Calculated properties

Within MACE-MPA-0 (machine-learned potential), Ga2SbBi [P-4m2] is found to have a volume of the unit cell (4 atoms) of 124.8 Å³. ScYN2 [P4mm] was studied in HSE06, where its unit cell volume (12 atoms) equals 156.4 Å³ and its volume per atom equals 13.03 Å³. BaPtSi [P213] was studied in PET-OMAD-S (machine-learned potential), where its unit cell volume (Z = 4) equals 290.9 Å³. LaBiAl2O6 [P-3m1] was studied in PBEsol, where its unit cell volume equals 131.0 Å³ and its number of formula units Z equals 1. Within r2SCAN+rVV10, RbAgSe3 [C2/c] is found to have a volume of the conventional unit cell of 583.0 Å³ and a number of formula units Z of 4. Within r2SCAN, Cu5Au2O8 [Immm] is found to have a cell volume V of 399.0 Å³ and a number of atoms in the cell of 30. Within PET-MAD-S 1.6 (machine-learned potential), zinc-blende ZnS is found to have a unit cell volume (8 atoms) of 156.6 Å³. ThSnI [P4/nmm] was studied in r2SCAN, where its cell volume V (Z = 2) equals 195.6 Å³. Within PET-MAD-S 1.6 (machine-learned potential), ordered Ta0.5Nb0.5W2 [P-3m1] is found to have a volume of the conventional unit cell (6 atoms) of 99.48 Å³. Within PET-MAD-S 1.6 (machine-learned potential), Sn3Pb [I-42d] is found to have a volume of the unit cell (Z = 4) of 465.5 Å³ and a volume per atom of 29.09 Å³. Within LDA, gamma-copper iodide [F-43m] is found to have a cell volume of 201.6 Å³ and a number of atoms in the cell of 8. Within LDA, cubic praseodymium dihydride is found to have a cell volume (Z = 4) of 163.1 Å³ and a volume per atom of 13.59 Å³.